Simulation summary

CaMg4Sn2 (space group R-3m), (10-17) surface
functional: r2SCAN meta-GGA
remark: on (10−17), N next to Mg, H to Sn
DFT-r2SCAN energy of side-by-side NH$_3$ dissociation products: -1.04 eV